{"compound": "CrHfC", "space_group": "P-62m, #189", "method": "r²SCAN", "μ0M [T]": 0.49, "spin polarization P at the Fermi energy [%]": -10}
{"compound": "Rb2CrCl4", "space_group": "Cmce", "method": "r2SCAN+U+rVV10", "μ0M [T]": 0.23, "experimental value": "Rb2CrCl4 (phase not stated): saturation magnetisation 0.227 T"}
{"compound": "PuK3Cs2O6", "space_group": "C2/m, #12", "method": "r2SCAN+U", "μ0M [T]": 0.047}
{"compound": "GdZnTl", "space_group": "P63/mmc", "method": "r²SCAN", "μ0M [T]": 1.25, "spin polarization P at the Fermi energy [%]": -7}
{"compound": "Ca2NiPt4Si3", "space_group": "P-4m2", "method": "r²SCAN", "μ0M [T]": 0.030, "spin polarization P at the Fermi energy [%]": -16}
{"compound": "PuMgRbCl6", "space_group": "P-31c, #163", "method": "r2SCAN+U", "μ0M [T]": 0.20}
{"compound": "CoCeP", "space_group": "I4_1md, #109", "method": "r²SCAN", "μ0M [T]": 0.019, "spin polarization P at the Fermi energy [%]": 72}
{"compound": "CuRbCl3", "space_group": "P6_3/mmc, #194", "method": "r2SCAN+rVV10", "μ0M [T]": 0.098, "spin polarization P at the Fermi energy [%]": -100}
{"compound": "Ga4V3", "space_group": "P4/nmm, #129", "method": "r²SCAN", "μ0M [T]": 0.008, "spin polarization P at the Fermi energy [%]": -14}
{"compound": "Y3ScSb2", "space_group": "Ibam", "method": "r2SCAN+rVV10", "μ0M [T]": 0.039, "spin polarization P at the Fermi energy [%]": 20}
{"compound": "Cs2SrZn3F12", "space_group": "R-3m", "method": "r²SCAN", "μ0M [T]": 0.080, "spin polarization P at the Fermi energy [%]": -100}
{"compound": "Cu2AsCl6", "space_group": "C2/c, #15", "method": "r2SCAN+U+rVV10", "μ0M [T]": 0.055, "spin polarization P at the Fermi energy [%]": -100}
{"compound": "CrCoN2", "space_group": "I-42d, #122", "method": "r²SCAN", "μ0M [T]": 0.28, "spin polarization P at the Fermi energy [%]": -9}
{"compound": "GaCo4Fe7", "space_group": "P-1, #2", "method": "r²SCAN", "μ0M [T]": 2.20, "spin polarization P at the Fermi energy [%]": -32}
{"compound": "Ti2ScBa3O8", "space_group": "P-3m1, #164", "method": "r2SCAN+U", "μ0M [T]": 0.052, "spin polarization P at the Fermi energy [%]": 99}
{"compound": "NbUBa2O6", "space_group": "C2/m, #12", "method": "r2SCAN+U", "μ0M [T]": 0.22, "spin polarization P at the Fermi energy [%]": 100}
{"compound": "Mn5CoSe12", "space_group": "C2/m, #12", "method": "r2SCAN+rVV10", "μ0M [T]": 0.45, "spin polarization P at the Fermi energy [%]": 54}
{"compound": "RuCoSr2Si2", "space_group": "P-4m2, #115", "method": "r2SCAN+rVV10", "μ0M [T]": 0.043, "spin polarization P at the Fermi energy [%]": 16}
{"compound": "IrMn3Hf4", "space_group": "Pmmm, #47", "method": "r²SCAN", "μ0M [T]": 0.54, "spin polarization P at the Fermi energy [%]": -45}
{"compound": "Fe8Cr4Y", "space_group": "I4/mmm, #139", "method": "r²SCAN", "μ0M [T]": 1.07, "spin polarization P at the Fermi energy [%]": 19}
{"compound": "Ta2MnSe6", "space_group": "C2/m, #12", "method": "r2SCAN+rVV10", "μ0M [T]": 0.22, "spin polarization P at the Fermi energy [%]": 7}
{"compound": "NiMoAs", "space_group": "Pnma, #62", "method": "r²SCAN", "μ0M [T]": 0.24, "spin polarization P at the Fermi energy [%]": 8}
{"compound": "SnCu2La5", "space_group": "I4/mcm, #140", "method": "r²SCAN", "μ0M [T]": 0.057, "spin polarization P at the Fermi energy [%]": 3}
{"compound": "La6Si2C", "space_group": "P21/c", "method": "r²SCAN", "μ0M [T]": 0.16, "spin polarization P at the Fermi energy [%]": 17}